First-principles data

PET-OMat-S (machine-learned potential) run on Sc3Ru2Au (Cmmm) finished: volume of the conventional unit cell (12 atoms) = 209.5 Å³
PET-OMat-S (machine-learned potential) run on Pb2CdAs2 (Cmc21) finished: volume of the conventional unit cell = 571.2 Å³, number of formula units Z = 4
r2SCAN+rVV10 run on KAuGa3 (I4mm) finished: volume of the conventional unit cell (Z = 2) = 213.4 Å³, volume per atom = 21.34 Å³
r2SCAN run on Zr3ON (C2/m) finished: volume of the conventional unit cell (Z = 4) = 288.6 Å³
HSE06+D3 run on Ag3CuTeS (P21) finished: volume of the conventional unit cell (24 atoms) = 453.6 Å³
PBEsol run on B4 MgO finished: volume of the conventional unit cell = 47.33 Å³, number of atoms in the cell = 4, volume per atom = 11.83 Å³
LDA run on LiTeF6 (Fm-3m) finished: volume of the conventional unit cell = 482.9 Å³, number of formula units Z = 4
r2SCAN run on Hf3Sn (Pm-3m) finished: volume of the conventional unit cell = 86.12 Å³, number of atoms in the cell = 4
r2SCAN run on CsMo2TcS3 (P21/m) finished: volume of the conventional unit cell (Z = 2) = 335.9 Å³
PBEsol run on Mn3FeV2Al2 (Fmmm) (remark: doubtful) finished: volume of the conventional unit cell = 373.5 Å³, number of atoms in the cell = 32
LAK run on BaSn5 (P6/mmm) finished: volume of the conventional unit cell = 194.6 Å³, number of formula units Z = 1
PBEsol run on LiRhSe2 (R3m) finished: volume of the conventional unit cell (hexagonal axes) = 233.7 Å³, number of atoms in the cell = 12, volume per atom = 19.47 Å³